* BaMg2BiAs (C2/m): optB88-vdW V/N 31.7 Å³/atom
* Rb2MgHgF6 (Fm-3m): DD-r2SCANH with spin-orbit coupling minimum direct energy gap less the fundamental gap with the dielectric-dependent hybrid DD-r²SCANH 0.00 eV
* CoTi3 (P4/mmm): rSCAN N(E) within ~0.2 eV of EF 0.961 states/eV per atom, mean Fermi speed 2.813 10⁵ m/s, spin polarization ratio near the Fermi energy 3.94 %, largest on-site spin moment 1.095 μ_B
* LuInGa2 (P4/mmm): phonons alone in PBEsol, at 300 K electronic mean free path ℓ at room temperature 10.2 nm
* Mo (Im-3m), -1.6% biaxial strain in the (001) plane: LDA basal-plane ρλ 5.648 10⁻¹⁶ Ω m², ρ0 × λ (∥ c) 5.574 10⁻¹⁶ Ω m²
* BeIn2S4 (Fd-3m): a fit to the RPA's screening (on r2SCAN's bands) range-separation parameter of the model dielectric function 1.29 Å⁻¹
* ScCu2 (I4/mmm): PW91 N(E) within ~0.2 eV of EF 0.378 states/eV per atom, mean Fermi speed 5.081 10⁵ m/s
* Cs2Ni3As3 (P-6m2): r2SCAN+rVV10 mass density 5.73 g/cm^3, cohesive energy 3.60 eV atom⁻¹, D(EF) 0.65 per eV per atom
* GaBNP (P3m1), -3% biaxial strain in the (0001) plane: r²SCAN hole effective mass (harmonic mean over directions) 0.385 m₀, strain-induced change in total energy 31.44 meV atom⁻¹, average in-plane stress (tensile positive) -14.84 GPa
* CaGdIr2H4 (Amm2): r²SCAN formation energy from the elements -0.59 eV atom⁻¹
* SrRuPH (P4/nmm): phonons alone in r2SCAN, at 300 K mean free path of conduction electrons at room temperature with the r2SCAN meta-GGA 11.8 nm
* Cu2FeGaS4 (I-4): r2SCAN+rVV10 maximum local magnetic moment 3.48 μ_B, magnetic polarization J 0.00 T, energy of the lowest non-ferromagnetic order relative to the ferromagnetic state -76 meV per magnetic atom
* KNa4CuSb2 (R-3m): PBEsol formation energy from the elements -0.34 eV atom⁻¹
* Th3RhIr2Sn3 (P-6m2): r²SCAN formation energy from the elements -0.79 eV atom⁻¹
* LiPt2Cu (R-3m): r²SCAN V/N 13.7 Å³/atom
* Ca3V2O8 (C2/m): r²SCAN high-frequency dielectric constant 3.69, lowest optical phonon frequency at Γ -54 cm^-1, ω_max(Γ) with LO–TO splitting 1011 cm^-1